First-principles data

monoclinic Al<sub>3</sub>As<sub>5</sub>In<sub>2</sub> [C2] was studied in LDA, where its unit cell volume equals 489.8 Å³ and its number of formula units Z equals 2.
Within PBEsol, trigonal dimolybdenum boride [P-31m] is found to have a unit cell volume of 115.6 Å³ and a number of atoms in the cell of 9.
Within PBEsol, In9SnBi2 [P4/mmm] is found to have a unit cell volume (Z = 1) of 322.1 Å³.
Within SevenNet-l3i5 (machine-learned potential), monoclinic C<sub>5</sub>Ta<sub>6</sub> [C2/m] is found to have a unit cell volume of 268.2 Å³ and a number of atoms in the cell of 22.
tetragonal Al<sub>2</sub>Ga [P4/nmm] was studied in r²SCAN+rVV10, where its unit cell volume equals 97.74 Å³, its number of formula units Z equals 2 and its volume per atom equals 16.29 Å³.
orthorhombic AlB<sub>4</sub>Mn [Pbam] was studied in r2SCAN, where its unit cell volume (24 atoms) equals 201.6 Å³ and its volume per atom equals 8.400 Å³.
orthorhombic lanthanum ditelluride [Pma2] was studied in r²SCAN+rVV10, where its unit cell volume (12 atoms) equals 384.5 Å³.
Within HSE12s, MgAg2HfSe4 [I-4] is found to have a unit cell volume of 442.8 Å³ and a number of atoms in the cell of 16.
rhombohedral AgAlAu<sub>4</sub>Zn<sub>2</sub> [R-3m] was studied in r2SCAN, where its unit cell volume (hexagonal axes) equals 390.0 Å³, its number of formula units Z equals 3 and its volume per atom equals 16.25 Å³.
Within PBEsol, orthorhombic Ca<sub>2</sub>CdMg<sub>2</sub>O<sub>5</sub> [Immm] is found to have a unit cell volume (20 atoms) of 236.4 Å³.
Within r2SCAN, orthorhombic Ag<sub>2</sub>Ce<sub>2</sub>O<sub>2</sub>STe [Imma] is found to have a unit cell volume of 643.1 Å³ and a number of formula units Z of 4.
monoclinic arsenic trisulfide [P2<sub>1</sub>/c] was studied in HSE06+D3, where its unit cell volume equals 435.4 Å³ and its number of formula units Z equals 4.
Within PBEsol, cubic indium monotelluride [F-43m] is found to have a unit cell volume (Z = 4) of 331.9 Å³.
Within r2SCAN, CsIBr6 [R-3] is found to have a unit cell volume (hexagonal axes, 24 atoms) of 883.8 Å³.
orthorhombic H<sub>3</sub>Na<sub>2</sub>Rh [Immm] was studied in r²SCAN+rVV10, where its unit cell volume (Z = 2) equals 136.3 Å³.
Within HSE06, LaGa4 [I4/mmm] is found to have a unit cell volume (10 atoms) of 205.9 Å³.